Computed values

r²SCAN predicts that YP5 [P21/m] (at 600 K) has a Λ<sub>median</sub> of heat-carrying phonons of 26 nm, a κ-weighted median phonon speed of 3.2 km/s and a median heat-carrier lifetime of 7.6 ps.

GGA-PBEsol gives Ga2AsN [P-4m2] a maximum phonon frequency at Γ (simulation cell) of 456.4 1/cm and an excess enthalpy over a mechanical mixture of F-43m GaAs and F-43m GaN of 321.5 meV atom⁻¹.

r2SCAN+rVV10 shifted to the HSE06 gap gives Ba3In2As4 [Pnnm] a n(0) of 3.16, an ε<sub>∞</sub> of 9.99, a refractive index n (λ = 589 nm) of 3.56, an optical birefringence (λ → ∞) of 0.218, a birefringence at 589 nm of 0.334 and a direct optical absorption onset E<sub>onset</sub> at 1 μm⁻¹ of 0.99 eV.

HSE06 predicts that hexagonal C1 Ge1 Nb1 Ti1 [No. 187] has an electronic DOS in a window of about ±0.2 eV centered on the Fermi energy of 0.487 states/eV per atom.

HSE06 gives orthorhombic Fe1 O4 Pt1 [No. 44] a magnetization M of 0.00 μB per atom.

r2SCAN+rVV10 predicts that cubic Au2 Bi1 Sr1 [No. 225] has an unscreened Drude plasma energy of 6.06 eV, an energy of the lowest plasmon mode of 7.83 eV, a −ε<sub>1</sub>/ε<sub>2</sub> at 633 nm of 1.0, a total solar absorptance of an opaque surface of 32 %, a luminous transmittance of a 10 nm thick film of 39 % and an average interband contribution to Im(ε) in the 800–2500 nm range of 31.

r2SCAN shifted to the HSE06 gap with spin–orbit coupling gives rhombohedral Ca2 K1 Np1 O6 [No. 146] a n(0) of 1.91, an ε<sub>∞</sub> of 3.66, a refractive index n (λ = 589 nm) of 1.97, an optical birefringence (λ → ∞) of 0.023, a birefringence at 589 nm of 0.027 and an Abbe number of 18.

HSE06 with spin–orbit coupling predicts that the interface of In<sub>0.125</sub>Ga<sub>0.875</sub>As<sub>0.125</sub>Sb<sub>0.875</sub> with In<sub>x</sub>Al<sub>1−x</sub>Sb (x = 0.125) (substrate: GaSb(001)) has a ΔE<sub>c</sub> (In<sub>0.125</sub>Al<sub>0.875</sub>Sb relative to In<sub>0.125</sub>Ga<sub>0.875</sub>As<sub>0.125</sub>Sb<sub>0.875</sub>) of 0.648 eV, a ΔE<sub>v</sub> (In<sub>0.125</sub>Ga<sub>0.875</sub>As<sub>0.125</sub>Sb<sub>0.875</sub> relative to In<sub>0.125</sub>Al<sub>0.875</sub>Sb) of 0.299 eV, a theoretical E<sub>g</sub>(In<sub>0.125</sub>Ga<sub>0.875</sub>As<sub>0.125</sub>Sb<sub>0.875</sub>) of 0.404 eV and a theoretical E<sub>g</sub>(In<sub>0.125</sub>Al<sub>0.875</sub>Sb) of 1.35 eV.

HSE06 gives orthorhombic Ge1 O4 Sn1 [No. 65] a theoretical smallest valence-to-conduction band separation at the same k-point of 2.97 eV, a theoretical band gap including spin-orbit coupling of 2.97 eV and a theoretical SOC-corrected minimum direct gap of 2.97 eV.

r²SCAN gives orthorhombic Ir1 Mn5 [No. 65] a shear modulus G of 78 GPa and a modulus of elasticity of 188 GPa.

GGA-PBEsol predicts that tetragonal K1 Na1 O4 P1 Tl1 [No. 82] has an effective mass of electrons of 0.79 m₀.

r²SCAN predicts that triclinic Cr1 Mo1 N4 Y1 [No. 2] has a maximum on-site magnetic moment of 1.48 μB, a volume magnetization μ<sub>0M</sub> of 0.00 T and a ferromagnetic stabilization energy relative to the lowest competing magnetic order of -9 meV per magnetic atom.

r²SCAN predicts that A-type Y<sub>2</sub>O<sub>3</sub> has a mean vibrational wavenumber of the Y sublattice of 193 1/cm and a mean vibrational wavenumber of the O sublattice of 397 1/cm.

r²SCAN gives orthorhombic Ce2 N4 U1 [No. 55] an absolute local spin moment on Ce including SOC of 0.69 μB, an absolute local spin moment on U including SOC of 0.30 μB and a total spin magnetic moment with spin-orbit coupling of 1.92 μB per formula unit.

r²SCAN predicts that La4RhGe [C2/c] has a hyperbolic bandwidth of 0.00 eV and an average interband contribution to Im(ε) in the 800–2500 nm range of 40.

r2SCAN+rVV10 gives orthorhombic K2 Mn1 S2 [No. 72] (at 300 kelvin) a lattice heat conductivity of 2.0 W/mK, a lattice thermal conductivity κ<sub>l</sub> in the absence of isotopic disorder of 2.0 W/mK, a κ<sub>lat</sub> (grain size 100 nm) of 1.6 W/mK, a lattice thermal diffusivity (D<sub>lat</sub>) of 1.3 mm²/s, an isochoric heat capacity per unit volume of 1.49 MJ/(m³ K) and an anharmonic phonon linewidth as a percentage of phonon frequency (weighted by heat capacity) of 3.0.